First-principles data

Formula	Symmetry	Theory	Unit-cell volume (hexagonal axes) [Å³]	Number of atoms in the cell	Volume per atom [Å³]
Ca7SCl12	R-3, no. 148	r2SCAN	1750	60	29.17